Calculated properties

optB86b-vdW predicts that SrNiSi2 (R-3m) has a conventional cell volume (hexagonal axes) of 226.5 Å³ and a number of atoms in the cell of 12.
r2SCAN gives IrCo3Ni (Imm2) a conventional cell volume (10 atoms) of 115.7 Å³.